DFT results

Crystal	Symmetry	System	Method	Remark	Result
ScHfFe2	P4/mmm	-	DFT (r2SCAN)	-	occupation n_3d per Sc atom 1.9; Sc 3d-band center vs. EF (occupied states) -1.67 eV; occupation n_5d per Hf atom 3.3; Hf 5d-band center vs. EF (occupied states) -2.25 eV; occupation n_3d per Fe atom 6.8; Fe 3d-band center vs. EF (occupied states) -1.99 eV
TeO3	R-3c	-1.6% biaxial strain in the (10-10) plane	DFT (r2SCAN)	-	min. optical phonon freq. at Γ (imag. as negative) 223.8 1/cm; average ε∞ 4.466; long-wavelength index of refraction (isotropic average) 2.113
ordered Mg₀.₂₅Hg₀.₂₅Cd₀.₅S(1 0 1) surface	No. 121	-	DFT (r2SCAN)	-	E_surf 0.60 J m⁻²
Ti₄WRu₃(1 1 0) surface	No. 123	8.6 Å slab	DFT (PBEsol)	-	electronic DOS in a window of about ±0.2 eV centered on the Fermi energy 0.947 states/eV per atom
Ti4Ir7Si6	Im-3m	-	DFT (r2SCAN)	-	principal EFG component Vzz at the Ti site 10.5 ×10²¹ V/m²; (Vxx − Vyy)/Vzz at the Ti site 0.00; size of the Ti NMR quadrupolar coupling CQ 62.9 MHz; highest zero-field quadrupole resonance frequency of the Ti nuclei 13.5 MHz
As₀.₄₃Te₀.₅₇ glass	-	-	r2SCAN with HSE06's shift	a learned potential made the glass	n(1550 nm) 4.452
kieserite (MgSO₄·H₂O)	-	-	r2SCAN+rVV10	-	net spin moment 0.00 μ_B/atom
Pd5Ag4	I4/mmm	-	DFT (r2SCAN)	-	average volume per atom 15.9 Å3/atom
BiSnTe₂	No. 63	-	r2SCAN+rVV10	-	ħω_p 4.76 eV; √⟨v_F²⟩ 8.36 ×10⁵ m/s; ρ·λ 19.4 ×10⁻¹⁶ Ω m²; minimum plasma frequency 4.56 eV; largest principal value of ωp 4.93 eV; ρ × λ (best axis) 17.6 ×10⁻¹⁶ Ω m²
AgZn₂Te₃	No. 9	-	r2SCAN+rVV10	-	shear modulus G 10.9 GPa; Young's modulus (Y) 30.5 GPa; Poisson ratio 0.40; volumetric mass density 5.98 g cm⁻³; bulk modulus 50.9 GPa; universal anisotropy 2.1
HfZr2CoCu2Al3	Amm2	-	DFT (r2SCAN)	-	formation energy per atom -0.50 eV/atom
Ba₅AgZn₄	No. 123	-	DFT (r2SCAN)	-	first-neighbor distance r(Ba–Zn) 3.53 Å; first-neighbor distance r(Ba–Ag) 3.55 Å